Simulation summary

LaNiBi (F-43m, #216) / r²SCAN (remark: signs depend on the cell's orientation) / electronic part of the linear electro-optic coefficient r41: 3.98 pm/V
Cr5MnSi2 (P-4m2, #115) / r²SCAN / perceptual lightness L*: 81 / colour parameter a*: 0.00 / b* (CIELAB color): 0.00 / chroma in the CIE L*a*b* colour space: 1